DFT results

According to DFT-PBEsol, Y$_5$P (space group #12) has a unit-cell volume (12 atoms) of 351.4 Å³.
At the r²SCAN+rVV10 level, LiZr$_2$RhIrCuSn$_2$ (space group #160) shows a unit cell volume (hexagonal axes) of 399.8 Å³ and a number of formula units Z of 3.
According to DFT (LDA), BaCdAsF (space group P4/nmm) has a cell volume V of 174.8 Å³ and a number of formula units Z of 2.
At the r²SCAN+rVV10 level, Zr2CoZn (space group P4/mmm) (remark: not the ground state; doubtful) shows a cell volume (4 atoms) of 67.63 Å³ and a volume per atom of 16.91 Å³.
According to PET-MAD-S 1.6 (machine-learned potential), ZrNb4C2N3 (space group R3m) has a unit cell volume (hexagonal axes) of 341.6 Å³, a number of atoms in the cell of 30 and a volume per atom of 11.39 Å³.
According to GFN1-xTB (tight binding), ordered GaP$_{0.8}$Sb$_{0.2}$ (space group #44) has a cell volume of 471.9 Å³, a number of atoms in the cell of 20 and a volume per atom of 23.60 Å³.
According to r²SCAN+rVV10, CaGaF$_5$ (space group #15) has a unit-cell volume (28 atoms) of 386.4 Å³.
At the r²SCAN+rVV10 level, In$_3$Se$_2$S$_2$ (space group #166) shows a unit cell volume (hexagonal axes, Z = 3) of 497.7 Å³ and a volume per atom of 23.70 Å³.
According to DFT-r2SCAN, Zr$_2$In$_2$C (space group #164) has a unit cell volume of 96.65 Å³ and a number of atoms in the cell of 5.
According to DFT-r2SCAN, CaScPd$_2$As$_2$ (space group #194) has a cell volume (12 atoms) of 229.4 Å³.
According to DFT-PBE, HfCo$_3$B$_4$ (space group #176) has a cell volume (16 atoms) of 145.9 Å³.
According to PET-MAD-S 1.6+D3(BJ) (machine-learned potential), 1T-SnSSe has a unit cell volume of 73.16 Å³ and a number of formula units Z of 1.